Within DFT (r2SCAN), W2FePt [#139] is found to have an ωp of 4.88 eV, an rms band velocity at the Fermi level of 5.64 ×10⁵ m/s, a ρλ of 13.0 ×10⁻¹⁶ Ω m², a minimum unscreened plasma frequency of 3.21 eV, a highest plasma frequency ωp in any direction of 5.53 eV and a ρ × λ (best axis) of 10.7 ×10⁻¹⁶ Ω m².
Ba2YNpO6 [#12] was studied in DFT (r2SCAN), where its calculated Eg^dir equals 1.09 eV and its calculated band gap including spin-orbit coupling equals 0.92 eV.
Zn3Mn3(AsO4)4 [#14] was studied in r²SCAN+U shifted to the HSE06 gap, where its energy at which direct absorption first reaches 1 per micrometre equals 4.08 eV, its calculated absorption onset relative to the band gap equals 0.89 eV, its energy at which direct absorption first reaches 10 per micrometre equals 5.40 eV, its absorption coefficient at 589 nm from direct transitions equals 0.00 per μm and its limiting efficiency of a 0.5-micrometre-thick solar cell based on the direct absorption spectrum equals 0.5 %.
Within DFT (r2SCAN), Cr2Al [I4/mmm] (at 600 K) (remark: metallic, and in good metals electrons carry most of the heat; the lattice part leaves out scattering by electrons, so may be too high) is found to have a κ_lat (a axis) of 28 W/(m·K), a κ_lat (b axis) of 28 W/(m·K) and a κph ∥ c of 22 W/(m·K).
The neutral point defect Vac_La in La2MnAgAs2O2 [#115] (La-rich) was studied in DFT (r2SCAN), where its energy of formation equals 8.15 eV.
A (100) slab of Rb2K2OBr2 [#139] (10.3 Å film) was studied in DFT-LDA, where its calculated Eg equals 1.05 eV.
Within r²SCAN+rVV10, ZrTa2Te6 [C2/m] is found to have an EFG tensor eigenvalue Vzz for Zr of -5.92 ×10²¹ V/m², an asymmetry parameter of the electric field gradient at Zr of 0.47, a magnitude of e²qQ/h at the Zr site of 25.2 MHz, a max. NQR freq. (Zr) of 7.28 MHz, an EFG tensor eigenvalue Vzz for Ta of -18.3 ×10²¹ V/m² and an asymmetry parameter of the electric field gradient at Ta of 0.26.
A neutral Al vacancy (next to 4 P) in GaAl5P3Sb3 [Pmm2] (24-atom cell, from the pure elements) was studied in DFT-LDA (remark: doubtful: it includes the strain energy of another functional's geometry), where its energy of formation equals 4.49 eV.
Within DFT (PBEsol), Ir5GaAl4 [#123] is found to have a formation energy per atom of -0.82 eV/atom.
Within DFT (r2SCAN), MgZr2Co2 [P4/mbm] is found to have a 4d-projected electron count per Zr site in the occupied bands of 3.3, an EF-referenced center of mass of the occupied Zr 4d partial DOS of -2.03 eV, a 3d-projected electron count per Co site in the occupied bands of 7.9 and an EF-referenced center of mass of the occupied Co 3d partial DOS of -1.88 eV.
Gd3Mg3AuTl2 [P-62m] was studied in DFT (r2SCAN), where its total magnetic moment per atom equals 0.00 μB/atom.
Within r²SCAN+rVV10 with HSE06 band edges, the point defect P_In in In2AsP [#122] is found to have a charge-state transition level (+/2+) referenced to the VBM of 0.62 eV, a charge-state transition level (+/2+) under the CBM of 0.28 eV, a charge-state transition level (0/+) referenced to the VBM of 0.78 eV and a charge-state transition level (0/+) under the CBM of 0.13 eV.
Rb2SiTeSe2 [#12] was studied in r²SCAN+rVV10, where its Bader volume averaged over Rb sites equals 30.0 Å3, its Bader volume averaged over Si sites equals 11.0 Å3, its Bader volume averaged over Te sites equals 53.4 Å3 and its Bader volume averaged over Se sites equals 42.7 Å3.
Sc6In2GaS3 [#12] was studied in DFT-LDA (remark: doubtful: it includes the strain energy of another functional's geometry), where its formation energy per atom equals -1.37 eV/atom.
Within HSE06+BSE, Ba3SrNb2O9 [#164] (+2.4% biaxial strain in the (0001) plane, other dimensions held) is found to have an electron–hole binding energy of the lowest direct excitonic state of 0.742 eV, an E_opt (first bright exciton) of 3.807 eV and a RI at 589 nm (incl. excitons) of 2.192.
Within r²SCAN+rVV10, C12H8INO2 [#43] is found to have a calculated Eg of 1.86 eV.